Task: estimate the DFT-r2SCAN result for CsCr3Se3 (P63/m).
Answer: paramagnetic Curie–Weiss temperature -1440 K, bandwidth of the spin-wave dispersion 224 meV and lowest magnon velocity 8.0 km s⁻¹

Task: estimate the DFT-r2SCAN result for LaMnInS3 (P21/m).
Answer: paramagnetic Curie–Weiss temperature -990 K

Task: estimate the DFT-r2SCAN result for LaScIrO6 (P-31c).
Answer: paramagnetic Curie–Weiss temperature -147 K

Task: estimate the DFT-r2SCAN result for ZrTi2Nb (P4/mmm) (remark: The state that began with all its spins parallel has lost its moments, and lies 68 meV per spin above this order in r2SCAN, which is far less than parallel spins do in the model. So its spins don't follow the model, and none of these values can be relied on).
Answer: paramagnetic Curie–Weiss temperature -372 K